First-principles data

[r²SCAN+rVV10] ordered Hg0.75Zn0.25Se (001) surface (I-42m): surface energy γ = 0.29 J/m2
[DFT (r2SCAN)] Al2GaP2Sb (Imm2): bulk modulus = 76 GPa
[DFT (PBEsol)] AsCaGeRu2 (I4mm): density of states within about 0.2 eV of the Fermi energy = 0.551 states/eV per atom, G_H = 61.59 GPa, modulus of elasticity (Hill average) = 157.8 GPa, elastic stiffness c11 = 219.0 GPa, elastic stiffness c12 = 88.49 GPa, elastic stiffness c13 = 78.21 GPa
[TASK] C (Fd-3m), +4.5% shear strain between [110] and [001]: theoretical minimum direct band gap = 4.976 eV [measured: unstrained C (diamond, Fd-3m): smallest direct gap = 7.3 eV (298 K)]
[hybrid DFT (HSE06)] ordered Mg0.75Cd0.125Zn0.125O (P4/mmm), O-site F, site 2e at 0 0.5 0.5 (remark: further charges may be stable): (+/0) level relative to the valence band maximum = 2.94 eV, (+/0) level's depth below the conduction band minimum = 0.02 eV
[r²SCAN+rVV10] CuRhO2 (10-14)/KO (010): shortest nearest-neighbor distance across the interface = 2.53 Å
[r²SCAN+rVV10] glassy Si0.62Al0.22Ca0.16O1.73 (remark: a learned potential made the glass): electronic contribution to the dielectric constant = 2.44, ε_s = 6.18
[DFT (PBEsol)] MgZn3S4 (P3m1): E_f = -0.95 eV per atom